{"compound": "Sc4SbS3", "space_group": "P6_3/mmc", "system": "Mn_Sb defect, 1 in every 6 substituted", "method": "HSE06 hybrid DFT", "density of states within about 0.4 eV of the Fermi energy [states/eV per atom]": 0.382, "spin polarisation in the vicinity of the Fermi level [%]": 0.12, "net spin magnetization integrated over the cell [Bohr magnetons]": 4.454, "maximum site-projected spin moment [Bohr magnetons]": 4.738}
{"compound": "EuRbTe2O8", "space_group": "C2/c", "method": "r2SCAN meta-GGA", "distance to the convex hull [meV/atom]": 0.0, "cohesive energy per atom [eV per atom]": 4.22, "volumetric mass density [g/cc]": 6.27, "ΔH_f (incl. SOC) [eV per atom]": -1.699}
{"compound": "RhAgSe4", "space_group": "P2/m", "method": "r2SCAN meta-GGA", "ρλ along the worst axis [×10⁻¹⁶ Ω m²]": 349}
{"compound": "GaCuIrRh", "space_group": "F-43m", "method": "r2SCAN meta-GGA", "calculated band gap [eV]": 0.00}
{"compound": "Fe4Tc", "space_group": "Fmmm", "system": "(012) face", "method": "r2SCAN meta-GGA", "electron work function [eV]": 4.17}
{"compound": "L21 GaTiFe2", "system": "(110) face", "method": "r2SCAN meta-GGA", "surface energy per unit area [J m-2]": 1.79}
{"compound": "silver tetracyanoborate", "space_group": "P-43m", "method": "r2SCAN meta-GGA", "α_e": 4.60, "electron polaron binding energy E_p [meV]": 78, "polaron-renormalized electron effective mass [m_e]": 8.9, "Fröhlich electron-phonon coupling parameter for holes": 6.77, "effective longitudinal optical phonon frequency [meV]": 16}
{"compound": "Al2Y6O", "space_group": "Fm-3m", "system": "(111) face, film thickness 10.9 Å", "method": "r2SCAN meta-GGA", "surface energy per unit area [J m-2]": 1.14}
{"compound": "r-Al2Ti", "system": "at a temperature of 600 K", "method": "r2SCAN meta-GGA", "third-order anharmonic force in classically sampled thermal configurations as a percent of the harmonic force": 18, "percentage of the inverse lifetime of heat-carrying phonons due to four-phonon collisions": 16, "percentage of lattice thermal conductivity from wave-like tunnelling": 6}
{"compound": "TiNdLiO4", "space_group": "P4/nmm", "method": "HSE06 hybrid DFT", "remark": "4f levels left out", "calculated direct band gap [eV]": 4.14}
{"compound": "CdRbAsO4", "space_group": "P2_1/m", "method": "r2SCAN + SOC", "energy separation of the spin-split valence bands [meV]": 0.00, "VB spin-splitting coefficient α [eV Å]": 0.00, "spin-splitting energy ΔE (CB) [meV]": 0.00, "conduction-band spin-splitting constant α [eV Å]": 0.00}
{"compound": "Nb2CaCs2O7", "space_group": "I4/mmm", "method": "r2SCAN meta-GGA", "cell volume per atom [Å^3/atom]": 16.0}